Calculated properties

When orthorhombic VFe6Si5 (Immm, No. 71) is calculated with r2SCAN meta-GGA, the elastic stiffness C44 is 149 GPa, the elastic stiffness C55 is 146 GPa and the elastic stiffness C66 is 150 GPa. When triclinic MgAl2TeSe3 (P1, No. 1) is calculated with r²SCAN+rVV10, the elastic stiffness C11 is 54.8 GPa, the elastic stiffness C12 is 25.1 GPa, the elastic stiffness C13 is 33.2 GPa, the elastic stiffness C22 is 54.6 GPa, the elastic stiffness C23 is 32.6 GPa and the elastic stiffness C33 is 53.0 GPa. We ran r2SCAN meta-GGA on monoclinic Zr5S8 (C2/m, No. 12) and found that its elastic stiffness C44 is 46.8 GPa, its elastic stiffness C55 is 41.1 GPa, its elastic stiffness C66 is 38.7 GPa, its elastic stiffness C15 is 2.1 GPa, its elastic stiffness C25 is -6.6 GPa and its elastic stiffness C35 is 4.6 GPa. We ran r²SCAN+U on triclinic BiFeO(AsO4) (P-1, No. 2) and found that its elastic stiffness C11 is 123 GPa, its elastic stiffness C12 is 43.4 GPa, its elastic stiffness C13 is 46.3 GPa, its elastic stiffness C22 is 123 GPa, its elastic stiffness C23 is 44.2 GPa and its elastic stiffness C33 is 127 GPa. We ran r2SCAN meta-GGA on monoclinic Sc2AuSi2 (C2/m, No. 12) and found that its elastic stiffness C46 is 9.7 GPa. We ran r2SCAN meta-GGA on Ca4TiSn3Si4O20 (P-1) and found that its elastic stiffness C45 is -3.4 GPa, its elastic stiffness C46 is -9.9 GPa and its elastic stiffness C56 is 16.5 GPa. When perovskite LaPdO3 is calculated with r2SCAN meta-GGA, the elastic stiffness C11 is 194 GPa, the elastic stiffness C12 is 155 GPa, the elastic stiffness C13 is 151 GPa, the elastic stiffness C22 is 229 GPa, the elastic stiffness C23 is 157 GPa and the elastic stiffness C33 is 223 GPa. When orthorhombic Ag2SnSe2S (Cmc21, No. 36) is calculated with r²SCAN+rVV10 and r²SCAN, the elastic stiffness C44 is 9.6 GPa, the elastic stiffness C55 is 10.9 GPa and the elastic stiffness C66 is 10.1 GPa.